Calculated properties

With r²SCAN+rVV10, we obtain for PbZnF6 in R-3 a unit cell volume (hexagonal axes) of 317.0 Å³ and a number of formula units Z of 3.
With optB88-vdW, we obtain for B2 NiZn a volume of the conventional unit cell of 24.25 Å³ and a number of atoms in the cell of 2.
Calculations on Zr2PtNi in Amm2 with PET-OMAD-S (machine-learned potential) yield a unit cell volume (8 atoms) of 140.4 Å³ and a volume per atom of 17.55 Å³.
With r²SCAN+rVV10, we obtain for KAgPtBr6 in R3 a unit cell volume (hexagonal axes) of 747.1 Å³ and a number of formula units Z of 3.
With DFT-LDA, we obtain for Zr2Ta2Pt in I4/mmm a conventional cell volume of 181.5 Å³ and a number of atoms in the cell of 10.
With r2SCAN meta-GGA, we obtain for AlTi4Mo16S32 in P-43m a unit cell volume of 973.1 Å³ and a number of formula units Z of 1.
With r2SCAN meta-GGA, we obtain for chalcopyrite CdSnAs2 a unit cell volume (16 atoms) of 453.9 Å³ and a volume per atom of 28.37 Å³.
With DFT (PBEsol), we obtain for ZrMoGeSi3 in Amm2 a cell volume V (Z = 2) of 180.8 Å³.
Calculations on ScCuSn in F-43m with r2SCAN meta-GGA yield a volume of the conventional unit cell of 237.8 Å³ and a number of atoms in the cell of 12.
Calculations on AgI2 in P21/c with r²SCAN+rVV10 yield a unit cell volume of 448.4 Å³ and a number of atoms in the cell of 12.
Calculations on KNaAg2I4 in I222 with PET-OMAD-S+D3(BJ) (machine-learned potential) yield a unit cell volume of 519.2 Å³ and a number of formula units Z of 2.
Calculations on HgCd5S4Te2 in R3 with HISS yield a cell volume V (hexagonal axes, Z = 3) of 1011 Å³.
Calculations on W5Au in Cmmm with PET-MAD-S 1.6 (machine-learned potential) yield a unit cell volume (Z = 2) of 192.4 Å³ and a volume per atom of 16.03 Å³.
With r2SCAN meta-GGA, we obtain for inverse perovskite Lu3InN a volume of the unit cell of 101.8 Å³, a number of formula units Z of 1 and a volume per atom of 20.35 Å³.
With r²SCAN+rVV10, we obtain for WTaSe3Te in P3m1 a volume of the unit cell (Z = 1) of 136.8 Å³.
Calculations on Ge3Si in P-4m2 with r2SCAN meta-GGA yield a volume of the unit cell of 88.22 Å³, a number of formula units Z of 1 and a volume per atom of 22.06 Å³.
With AM05, we obtain for CoNi3 in I4/mmm a unit cell volume (Z = 2) of 82.58 Å³.
With DFT (PBEsol), we obtain for MgFeO2 in Pmmm a conventional cell volume of 37.76 Å³ and a number of atoms in the cell of 4.
With DFT-LDA, we obtain for MgHgZn2Te2Se2 in C2 a unit cell volume (16 atoms) of 425.5 Å³.
With HSE06 hybrid DFT, we obtain for ZnSiN2 in I-42d a unit cell volume of 164.0 Å³ and a number of formula units Z of 4.
With SCAN, we obtain for Ti3Co3GeSi2 in P-62m (remark: doubtful) a unit cell volume (Z = 1) of 116.3 Å³.
Calculations on CsYTe3O8 in R-3 with revTPSS yield a unit cell volume (hexagonal axes) of 1356 Å³, a number of formula units Z of 6 and a volume per atom of 17.39 Å³.
Calculations on WAu5 in Cmmm with DFT-LDA yield a volume of the unit cell of 197.1 Å³ and a number of formula units Z of 2.
With r2SCAN meta-GGA, we obtain for AgCu2MnSe4 in Ama2 a unit cell volume of 713.6 Å³ and a number of formula units Z of 4.